Computed values

Q: What does r2SCAN+rVV10 give for (B2O3)0.333(MgO)0.533(SiO2)0.133 glass (remark: a learned potential made the glass)?
A: The vibrational entropy at 300 K is 1.68 k_B per atom and the zero-point energy is 107 meV/atom.

Q: What does r2SCAN give for Ca2Mg4Zn3 (space group C2/m)?
A: The energy above hull is 101 meV/atom, the cohesive energy is 1.80 eV/atom, the states at Fermi level is 0.38 per eV per atom, the unenhanced Sommerfeld coefficient is 8.01 mJ/(mol K²) and the density is 2.99 g/cm³.

Q: What does r2SCAN give for BeCdSeTe (space group I212121)?
A: The lowest optical phonon at the zone centre (negative if imaginary) is 52.72 cm⁻¹, the mean linear thermal expansion coefficient at 300 K is 7.652 10⁻⁶/K, the mean Grüneisen parameter at 300 K is 0.854, the heat capacity at constant pressure at 300 K is 90.64 J/(mol K) and the entropy at 298.15 K is 139.20 J/(mol K).

Q: What does r2SCAN give for Ca2Rh4AlSi3 (space group P-4m2)?
A: The energy above hull is 53 meV/atom, the cohesive energy is 5.33 eV/atom, the states at Fermi level is 0.42 per eV per atom, the unenhanced Sommerfeld coefficient is 9.9 mJ/(mol K²) and the density is 5.95 g/cm³.

Task: estimate the r2SCAN result for P5SSc6 (space group C2/m).
Answer: energy above hull 0.0 meV/atom, cohesive energy 5.48 eV/atom, states at Fermi level 0.17 per eV per atom, unenhanced Sommerfeld coefficient 4.8 mJ/(mol K²) and density 3.39 g/cm³

Task: estimate the PBEsol+DMFT result for CoCu2Pt2(10-11) surface (space group R-3m) (4.6 Å thin film).
Answer: electronic heat capacity coefficient γ 117.75 mJ/(mol K²)

Task: estimate the r2SCAN result for Nb2Pd8Ta (space group C2/m).
Answer: energy above hull 77 meV/atom, cohesive energy 5.25 eV/atom, states at Fermi level 0.69 per eV per atom, unenhanced Sommerfeld coefficient 18.0 mJ/(mol K²), density 11.85 g/cm³ and formation energy with spin-orbit coupling -0.377 eV/atom

Q: What does r2SCAN+rVV10 give for (SnO2)0.864(Ga2O3)0.136 glass (remark: a learned potential made the glass)?
A: The vibrational entropy at 300 K is 2.31 k_B per atom and the zero-point energy is 69.7 meV/atom.

Task: estimate the PBEsol+DMFT result for Zr4Ir4FeCoNi2Al4 (space group I-42m) (+3% biaxial strain in the (001) plane).
Answer: electronic heat capacity coefficient γ 47.39 mJ/(mol K²)

Task: estimate the r2SCAN result for Al8Cu4Pr (space group I4/mmm).
Answer: energy above hull 1 meV/atom, states at Fermi level 0.24 per eV per atom, unenhanced Sommerfeld coefficient 7.3 mJ/(mol K²) and density 5.09 g/cm³

Q: What does PBEsol+DMFT give for Ga2PTi3Zr3 (space group P-62m)?
A: The electronic heat capacity coefficient γ is 15.399 mJ/(mol K²).

Task: estimate the PET-OMat, harmonic, at constant volume, on a structure that the potential relaxed and DFT didn't result for Ni3O5Zr (space group Pc).
Answer: harmonic heat capacity at 298 K by a learned potential 181.8 J/(mol K)